Computed values

Calculations on La2AgIn in P4/mmm with r2SCAN yield a magnetization of 0.045 T and a spin polarisation at the Fermi level of -2 %.